Calculated properties

CaAl$_{2}$B$_{2}$O$_{7}$ in R32, no. 155 (at 4 gigapascals) was studied in r²SCAN, where its lowest Γ-point phonon frequency excluding acoustic modes (imaginary reported as negative) equals -56.97 cm-1, its mean electronic dielectric constant ε$_{∞}$ equals 2.413, its n$_{∞}$ (orientational average) equals 1.553 and its Δn (n$_{e}$ − n$_{o}$) equals -0.069.